According to r2SCAN meta-GGA, the neutral H(i) defect in La3FeGa3Ge2 [P31m, trigonal] (27 atoms per supercell) (remark: doubtful) has a cell spin magnetic moment of 5.292 Bohr magnetons. At the r2SCAN meta-GGA level, CaAg4Zn8 [I4/mmm, tetragonal] (remark: metallic, and in good metals electrons carry most of the heat) shows a ratio of bulk to shear moduli (K/G) of 3.53, a longitudinal wave speed c_L of 3.90 km s⁻¹, a v_t of 1.77 km s⁻¹, an average sound velocity of 2.00 km s⁻¹, a Debye temperature of 232 K and a κ_L,min of 0.63 W/(m K). According to r2SCAN meta-GGA, Li2SnGeS4 [Cm, monoclinic] has a V/N of 22 Å3/atom. At the r2SCAN meta-GGA level, CoSn(201) [P2_13, cubic] shows a surface energy per unit area of 0.9 J m⁻². According to AM05, Pt6AlIn [P4/mmm, tetragonal] (P4/mmm-type order, 33% pairs of dissimilar atoms) has a calculated energy gap of 0.0 eV. At the r2SCAN meta-GGA level, YTa3O9 [P2_1/m, monoclinic] shows a shear modulus of 93 GPa and a modulus of elasticity of 231 GPa. At the r2SCAN meta-GGA level, stannite Cu2CdSiTe4 [I-42m, tetragonal] (temperature: 300) shows a c-axis lattice thermal conductivity at 300 K from the Boltzmann transport equation with r2SCAN of 4.21 W/(m K). According to r²SCAN+U, Ac2FeCrO6 [P4/mmm] has a VB1–VB2 splitting in the spin channel of the VBM of 0.11 eV. According to r2SCAN meta-GGA, europium-151 Mössbauer spectra of Na8EuSn6 [P2_1/m, monoclinic] has a Eu Mössbauer shift δ (w.r.t. EuF3) of -10.9 mm/s, an eQV_zz(Eu) of -5.07 mm/s, an electric field gradient V_zz at Eu of -4.03 ×10²¹ V/m² and an asymmetry parameter of the electric field gradient at Eu of 0.41. According to r²SCAN+rVV10, HgSe [Pnma, orthorhombic] has an effective mass of electrons of 0.15 m0. When HgSe (sphalerite, F-43m) is measured, the electron mass is 0.029 m_e. At the HSE06 hybrid DFT level, Sr2LaAgSe4 [P2/m] shows a calculated energy gap of 1.7 eV. At the r2SCAN meta-GGA level, V3Ru [Immm, orthorhombic] (remark: metallic, and in good metals electrons carry most of the heat) shows an electronic thermal conductivity LσT at 300 K (Wiedemann–Franz) of 74 W/(m K), a ratio of bulk to shear moduli (K/G) of 2.44, a longitudinal wave speed c_L of 6.80 km s⁻¹, a v_t of 3.50 km s⁻¹, an average sound velocity of 3.92 km s⁻¹, a Debye temperature of 494 K and a κ_L,min of 1.4 W/(m K).